crystal  space group  theory  result
monoclinic Pt2Rh6Ta  C2/m, monoclinic  r²SCAN  E_above_hull 37 meV atom⁻¹; cohesive energy per atom 6.08 eV/atom; total density of states (TDOS) at EF 1.02 per eV per atom; Sommerfeld parameter γ from the bare DOS at EF 21.60 mJ/(mol K²); density 15.21 g/cm³; formation energy with SOC -0.309 eV/atom
monoclinic Bi5In4Sn2  C2/m, monoclinic  r2SCAN+rVV10  E_above_hull 101 meV atom⁻¹; cohesive energy per atom 2.68 eV/atom; total density of states (TDOS) at EF 0.40 per eV per atom; Sommerfeld parameter γ from the bare DOS at EF 10.3 mJ/(mol K²); density 8.49 g/cm³; formation energy with SOC 0.076 eV/atom
Co2Ni7Pt2  C2/m  r²SCAN  E_above_hull 35 meV atom⁻¹; cohesive energy per atom 4.89 eV/atom; total density of states (TDOS) at EF 1.06 per eV per atom; Sommerfeld parameter γ from the bare DOS at EF 27.5 mJ/(mol K²); density 12.01 g/cm³; formation energy with SOC -0.040 eV/atom
orthorhombic AlAu2La  Pnma, orthorhombic  r²SCAN  E_above_hull 65 meV atom⁻¹; cohesive energy per atom 4.38 eV/atom; total density of states (TDOS) at EF 0.61 per eV per atom; Sommerfeld parameter γ from the bare DOS at EF 5.72 mJ/(mol K²); density 10.69 g/cm³; formation energy with SOC -0.812 eV/atom
monoclinic C4GeMn16  C2/m, monoclinic  r²SCAN  E_above_hull 55 meV atom⁻¹; cohesive energy per atom 4.13 eV/atom; total density of states (TDOS) at EF 0.40 per eV per atom; Sommerfeld parameter γ from the bare DOS at EF 19.7 mJ/(mol K²); density 6.83 g/cm³
CuMn3Sn2S8  R3m  r²SCAN  E_above_hull 57 meV atom⁻¹; cohesive energy per atom 3.81 eV/atom; total density of states (TDOS) at EF 0.34 per eV per atom; Sommerfeld parameter γ from the bare DOS at EF 11.1 mJ/(mol K²); density 4.26 g/cm³; formation energy with SOC -0.687 eV/atom
tetragonal La2PSb  P4/mmm, tetragonal  r2SCAN+rVV10  E_above_hull 93 meV atom⁻¹; cohesive energy per atom 5.28 eV/atom; total density of states (TDOS) at EF 0.04 per eV per atom; Sommerfeld parameter γ from the bare DOS at EF 0.36 mJ/(mol K²); density 5.69 g/cm³; formation energy with SOC -1.580 eV/atom
BaSrSb3  Pnna  r2SCAN+rVV10  E_above_hull 38 meV atom⁻¹; cohesive energy per atom 3.49 eV/atom; total density of states (TDOS) at EF 0.30 per eV per atom; Sommerfeld parameter γ from the bare DOS at EF 3.55 mJ/(mol K²); density 5.65 g/cm³; formation energy with SOC -0.979 eV/atom
orthorhombic Ba3Bi3Pt2  Cmcm, orthorhombic  r2SCAN+rVV10  E_above_hull 36 meV atom⁻¹; cohesive energy per atom 4.22 eV/atom; total density of states (TDOS) at EF 0.37 per eV per atom; Sommerfeld parameter γ from the bare DOS at EF 6.96 mJ/(mol K²); density 9.54 g/cm³; formation energy with SOC -0.862 eV/atom
orthorhombic Ca2SnZn2  Cmmm, orthorhombic  r²SCAN  E_above_hull 65 meV atom⁻¹; cohesive energy per atom 2.54 eV/atom; total density of states (TDOS) at EF 0.38 per eV per atom; Sommerfeld parameter γ from the bare DOS at EF 4.45 mJ/(mol K²); density 4.64 g/cm³; formation energy with SOC -0.465 eV/atom
triclinic Ag2CLa8Ru  P-1, triclinic  r²SCAN  E_above_hull 53 meV atom⁻¹; cohesive energy per atom 4.45 eV/atom; total density of states (TDOS) at EF 0.88 per eV per atom; Sommerfeld parameter γ from the bare DOS at EF 25.0 mJ/(mol K²); density 6.46 g/cm³
tetragonal Ca2Co6P5  I4/mmm, tetragonal  r²SCAN  E_above_hull 21 meV atom⁻¹; cohesive energy per atom 4.55 eV/atom; total density of states (TDOS) at EF 0.44 per eV per atom; Sommerfeld parameter γ from the bare DOS at EF 13.4 mJ/(mol K²); density 5.67 g/cm³
orthorhombic AlGa2La  Amm2, orthorhombic  r²SCAN  E_above_hull 64 meV atom⁻¹; cohesive energy per atom 3.90 eV/atom; total density of states (TDOS) at EF 0.30 per eV per atom; Sommerfeld parameter γ from the bare DOS at EF 2.88 mJ/(mol K²); density 5.81 g/cm³
Ba2NiCuN  P4/mmm  r²SCAN  E_above_hull 72 meV atom⁻¹; cohesive energy per atom 3.78 eV/atom; total density of states (TDOS) at EF 0.45 per eV per atom; Sommerfeld parameter γ from the bare DOS at EF 5.25 mJ/(mol K²); density 5.90 g/cm³
cubic La3Mg  Pm-3m, cubic  r²SCAN  E_above_hull 38 meV atom⁻¹; cohesive energy per atom 3.41 eV/atom; total density of states (TDOS) at EF 1.12 per eV per atom; Sommerfeld parameter γ from the bare DOS at EF 10.60 mJ/(mol K²); density 5.42 g/cm³
monoclinic CrGeMn3  Cm, monoclinic  r²SCAN  E_above_hull 56 meV atom⁻¹; cohesive energy per atom 3.48 eV/atom; total density of states (TDOS) at EF 0.66 per eV per atom; Sommerfeld parameter γ from the bare DOS at EF 7.80 mJ/(mol K²); density 6.72 g/cm³